Computed values

r²SCAN+rVV10 run on GeP2S6 (R3) finished: Ge-projected ⟨ω_ph⟩ = 155 1/cm, P-projected ⟨ω_ph⟩ = 402 1/cm, S-projected ⟨ω_ph⟩ = 247 1/cm
r2SCAN run on Eu3ReO6(BO3) (P6_3) finished: formation energy = -2.8 eV per atom